Calculated properties

PET-MAD-S 1.6 (machine-learned potential) run on orthorhombic HfZrTiN3 in Fmm2 finished: conventional cell volume (24 atoms) = 270.2 Å³
SevenNet-l3i5 (machine-learned potential) run on monoclinic Ga3Al2N3Sb2 in Cm finished: volume of the unit cell (20 atoms) = 355.4 Å³, volume per atom = 17.77 Å³
r2SCAN run on monoclinic Na6Ca3U2O12 in C2 finished: unit cell volume (46 atoms) = 651.8 Å³
MS2 run on orthorhombic CsNbB2O6 in Pmn21 finished: unit cell volume (20 atoms) = 296.4 Å³
GFN1-xTB (tight binding) run on tetragonal TaAg8 in I4/mmm finished: volume of the conventional unit cell (Z = 2) = 332.1 Å³
r2SCAN run on HoCuPb in P63/mmc finished: volume of the conventional unit cell = 132.7 Å³, number of formula units Z = 2, volume per atom = 22.12 Å³
r2SCAN+rVV10 run on CsInI3 in Pm-3m finished: cell volume (5 atoms) = 220.2 Å³, volume per atom = 44.05 Å³
r2SCAN run on GeSi in R-3m finished: volume of the unit cell (hexagonal axes) = 256.1 Å³, number of formula units Z = 6, volume per atom = 21.34 Å³